Simulation summary

Task: estimate the r²SCAN result for In₃Y₂La₃ (Immm).
Answer: mean Bader charge (La) 1.11 e, mean Bader charge (Y) 0.68 e and mean Bader charge (In) -1.48 e

Task: estimate the r²SCAN+rVV10 result for C₄HCl₂NO₂ (P2₁/c).
Answer: mean Bader charge (C) 0.85 e, mean Bader charge (H) 0.55 e, mean Bader charge (O) -1.20 e, mean Bader charge (N) -1.34 e and mean Bader charge (Cl) -0.12 e

Q: What does r²SCAN give for Bi₂InPd₅ (I4/mmm)?
A: The mean Bader charge (Pd) is -0.32 e, the mean Bader charge (In) is 0.75 e and the mean Bader charge (Bi) is 0.42 e.

Q: What does r²SCAN give for Np2H2SeS (P-3m1)?
A: The mean Bader charge (Np) is 1.81 e, the mean Bader charge (H) is -0.59 e, the mean Bader charge (Se) is -1.18 e and the mean Bader charge (S) is -1.27 e.

Q: What does r²SCAN give for Ba2PbCeO6 (P21/c)?
A: The mean Bader charge (Ba) is 1.59 e, the mean Bader charge (Pb) is 2.10 e, the mean Bader charge (Ce) is 2.31 e and the mean Bader charge (O) is -1.27 e.

Q: What does r²SCAN give for MnSrGe₃ (P6₃/mmc)?
A: The mean Bader charge (Sr) is 1.34 e, the mean Bader charge (Mn) is 0.52 e and the mean Bader charge (Ge) is -0.62 e.

Q: What does r²SCAN+rVV10 give for RaAsH (R3m)?
A: The mean Bader charge (Ra) is 1.42 e, the mean Bader charge (As) is -1.05 e and the mean Bader charge (H) is -0.37 e.

Q: What does r²SCAN give for Sn₉CaSr₂ (P4/mmm)?
A: The mean Bader charge (Sr) is 1.28 e, the mean Bader charge (Ca) is 1.33 e and the mean Bader charge (Sn) is -0.43 e.

Q: What does r²SCAN give for Ag3In (Pmm2)?
A: The mean Bader charge (Ag) is -0.12 e and the mean Bader charge (In) is 0.37 e.

Task: estimate the r²SCAN+rVV10 result for C12H11F3N6 (P-1).
Answer: mean Bader charge (C) 0.71 e, mean Bader charge (H) 0.10 e, mean Bader charge (N) -1.27 e and mean Bader charge (F) -0.68 e

Task: estimate the r²SCAN result for Y2Mo2Si2C (C2/m).
Answer: mean Bader charge (Y) 1.71 e, mean Bader charge (Mo) 0.26 e, mean Bader charge (Si) -1.10 e and mean Bader charge (C) -1.75 e

Task: estimate the r²SCAN result for Cr2FeIr9 (P4/mmm).
Answer: mean Bader charge (Cr) 1.15 e, mean Bader charge (Fe) 0.90 e and mean Bader charge (Ir) -0.36 e

Task: estimate the r²SCAN+rVV10 result for KCdSbTe3 (P21/m).
Answer: mean Bader charge (K) 0.81 e, mean Bader charge (Cd) 0.53 e, mean Bader charge (Sb) 0.69 e and mean Bader charge (Te) -0.67 e

Task: estimate the r²SCAN result for Bi25GaO39 (P1).
Answer: mean Bader charge (Bi) 1.87 e, mean Bader charge (Ga) 1.87 e and mean Bader charge (O) -1.25 e

Q: What does r²SCAN+U give for CoCuAs₂O₇ (P1)?
A: The mean Bader charge (Cu) is 1.29 e, the mean Bader charge (Co) is 1.50 e, the mean Bader charge (As) is 2.85 e and the mean Bader charge (O) is -1.21 e.

Task: estimate the r²SCAN result for Y3Pt3Si2 (Pnma).
Answer: mean Bader charge (Y) 1.75 e, mean Bader charge (Pt) -1.97 e and mean Bader charge (Si) 0.33 e

Q: What does r²SCAN give for IrSrGe (P6₃/mmc)?
A: The mean Bader charge (Sr) is 1.41 e, the mean Bader charge (Ir) is -1.36 e and the mean Bader charge (Ge) is -0.05 e.

Q: What does r²SCAN give for Zn₃RhBa (Pm3̄m)?
A: The mean Bader charge (Ba) is 1.29 e, the mean Bader charge (Rh) is -1.10 e and the mean Bader charge (Zn) is -0.06 e.

Task: estimate the r²SCAN+U result for CoGe₂F₆ (C2/c).
Answer: mean Bader charge (Co) 1.56 e, mean Bader charge (Ge) 1.54 e and mean Bader charge (F) -0.77 e

Q: What does r²SCAN+rVV10 give for Ba2CaGa2P4 (C2/m)?
A: The mean Bader charge (Ba) is 1.35 e, the mean Bader charge (Ca) is 1.43 e, the mean Bader charge (Ga) is 0.77 e and the mean Bader charge (P) is -1.41 e.

Q: What does r²SCAN+rVV10 give for ordered TiTe₀.₅S₁.₅ (Pm)?
A: The mean Bader charge (Ti) is 1.74 e, the mean Bader charge (Te) is -0.52 e and the mean Bader charge (S) is -0.99 e.

Task: estimate the r²SCAN result for La₄SnCBi (Cmcm).
Answer: mean Bader charge (La) 1.43 e, mean Bader charge (Sn) -2.00 e, mean Bader charge (C) -1.95 e and mean Bader charge (Bi) -1.75 e

Task: estimate the r²SCAN+rVV10 result for C4H6F4O2 (P21/c).
Answer: mean Bader charge (C) 0.85 e, mean Bader charge (H) 0.27 e, mean Bader charge (O) -1.18 e and mean Bader charge (F) -0.67 e

Task: estimate the r²SCAN result for Ag2ZrSe3 (P1).
Answer: mean Bader charge (Ag) 0.34 e, mean Bader charge (Zr) 2.04 e and mean Bader charge (Se) -0.91 e

Task: estimate the r²SCAN result for Ce3Si2 (P4/mbm).
Answer: mean Bader charge (Ce) 0.98 e and mean Bader charge (Si) -1.47 e

Q: What does r²SCAN+U give for InCuAgF₆ (C2/c)?
A: The mean Bader charge (Ag) is 0.84 e, the mean Bader charge (Cu) is 1.44 e, the mean Bader charge (In) is 2.18 e and the mean Bader charge (F) is -0.74 e.

Q: What does r²SCAN give for Cs2Tl2PtO6 (C2/m)?
A: The mean Bader charge (Cs) is 0.85 e, the mean Bader charge (Tl) is 1.44 e, the mean Bader charge (Pt) is 1.63 e and the mean Bader charge (O) is -1.04 e.

Q: What does r²SCAN give for Ca3Pd4Si2 (C2/m)?
A: The mean Bader charge (Ca) is 1.40 e, the mean Bader charge (Pd) is -1.03 e and the mean Bader charge (Si) is -0.04 e.

Task: estimate the r²SCAN result for Al₃La₆S₁₄ (P3).
Answer: mean Bader charge (La) 1.96 e, mean Bader charge (Al) 2.34 e and mean Bader charge (S) -1.34 e

Q: What does r²SCAN+rVV10 give for C6H17Cl2N3O5Pt (P-1)?
A: The mean Bader charge (N) is -1.15 e, the mean Bader charge (H) is 0.21 e, the mean Bader charge (Pt) is 1.39 e, the mean Bader charge (C) is 0.90 e, the mean Bader charge (O) is -1.19 e and the mean Bader charge (Cl) is -0.49 e.

Task: estimate the r²SCAN result for SnRhLa (C2/m).
Answer: mean Bader charge (La) 1.42 e, mean Bader charge (Rh) -1.11 e and mean Bader charge (Sn) -0.31 e

Task: estimate the r²SCAN result for BaAg2MgF6 (P21/c).
Answer: mean Bader charge (Ag) 0.76 e, mean Bader charge (Ba) 1.70 e, mean Bader charge (Mg) 1.79 e and mean Bader charge (F) -0.83 e